Calculated properties

Calculations on Cd2 Rh1 (I4/mmm, tetragonal) with r2SCAN meta-GGA yield a net moment per formula unit of 0.00 μB. Calculations on Hf1 Re1 S6 Sn1 (P3m1, trigonal) with r2SCAN+rVV10 (remark: another spin order may be lower) yield a net moment per formula unit of 2.88 μB. Calculations on A-site-ordered perovskite BiCu₃Mn₄O₁₂ with r2SCAN+U yield a net moment per formula unit of 10.0 μB. With r2SCAN meta-GGA, we obtain for Ga2 In2 Mg1 O7 (P6₃mc, hexagonal) a net moment per formula unit of 0.00 μB. Calculations on Cl8 Nb1 Si1 (P-1, triclinic) with r2SCAN+rVV10 yield a net moment per formula unit of 0.00 μB. With DFT (PBE), we obtain for Al1 Mg1 Pd2 (Fm-3m, cubic) a net moment per formula unit of 0.00 μB. With r2SCAN+rVV10, we obtain for Si1 Sn4 Te5 (R3m, rhombohedral) a net moment per formula unit of 0.00 μB. Calculations on C2 Co1 O6 Pb1 (R-3m, rhombohedral) with r2SCAN meta-GGA (remark: another spin order may be lower) yield a net moment per formula unit of 3.0 μB. With r2SCAN meta-GGA, we obtain for NbCo2IrH (P42/mmc) a net moment per formula unit of 0.9 μB. With r2SCAN+rVV10, we obtain for Fe5 Pd3 Rh2 (P4/mmm, tetragonal) (remark: another spin order may be lower) a net moment per formula unit of 18.43 μB. Calculations on Mg4 Sc5 (I4/mmm, tetragonal) with DFT (PBEsol) yield a net moment per formula unit of 1.36 μB. Calculations on NiCu5Al4 (P3m1) with HISS (remark: another spin order may be lower) yield a net moment per formula unit of 1.20 μB. Calculations on Ca1 Ni1 Sr1 (Pnma, orthorhombic) with r2SCAN meta-GGA yield a net moment per formula unit of 0.00 μB. With MS-B86bl, we obtain for MoAu5 (P-62m) (remark: another spin order may be lower) a net moment per formula unit of 0.93 μB. With r2SCAN meta-GGA, we obtain for F9 Fe1 Rb1 Zn3 (P-6c2, hexagonal) (remark: another spin order may be lower) a net moment per formula unit of 4.00 μB. With r2SCAN meta-GGA, we obtain for Ag2 Bi1 Pb3 (Fmm2, orthorhombic) a net moment per formula unit of 0.00 μB. With r2SCAN+U, we obtain for Fe2 Ga1 O6 V1 (Pna2₁, orthorhombic) a net moment per formula unit of 0.00 μB. Calculations on Ni8Pt2Cu (C2/m) with r2SCAN meta-GGA yield a net moment per formula unit of 6.52 μB. With r2SCAN meta-GGA, we obtain for Cu1 Na1 S3 Zr1 (Cmcm, orthorhombic) a net moment per formula unit of 0.00 μB. Calculations on Mg2 Pb1 (P4₂/mnm, tetragonal) with HSE06 hybrid DFT yield a net moment per formula unit of 0.00 μB. With r2SCAN meta-GGA, we obtain for KCu3Sn2O6 (C2/m) a net moment per formula unit of 0.00 μB. With r2SCAN meta-GGA, we obtain for Na3 O4 V1 (P-42₁c, tetragonal) a net moment per formula unit of 0.00 μB. Calculations on Hf3 Mn2 Mo1 N3 (Cmme, orthorhombic) with DFT (PBEsol) yield a net moment per formula unit of 0.00 μB. With r2SCAN meta-GGA, we obtain for Ca1 H6 Lu1 Na1 (P-6, hexagonal) a net moment per formula unit of 0.00 μB.